Calculated properties

Calculations on TaFe2 (P63/mmc) with PET-OMat-S (machine-learned potential) yield a unit cell volume of 155.0 Å³ and a number of atoms in the cell of 12.
With r²SCAN, we obtain for Rh3Pt4As4P10 (P2_1/c) a unit-cell volume of 675.8 Å³ and a number of formula units Z of 2.
With EAM (force field), we obtain for CoNiCuAl3 (Amm2) a volume of the unit cell of 160.2 Å³ and a number of formula units Z of 2.
Calculations on intermetallic NbMoCu6 (P4/mmm) with r²SCAN yield a cell volume V of 102.7 Å³ and a number of atoms in the cell of 8.
With PET-MAD-S 1.6+D3(BJ) (machine-learned potential), we obtain for CH3BrClF (Pnma) a cell volume of 398.8 Å³ and a number of atoms in the cell of 28.
Calculations on Ge2Sc2Se2Te3 (Cm) with PET-OMat-S (machine-learned potential) yield a unit cell volume of 493.0 Å³ and a number of formula units Z of 2.
Calculations on CsRb2I3 (P-3m1) with TM yield a unit cell volume (Z = 1) of 306.8 Å³.
With CAM-B3LYP+SOC, we obtain for TiGeP2O (Cc) a volume of the unit cell of 451.5 Å³ and a number of formula units Z of 4.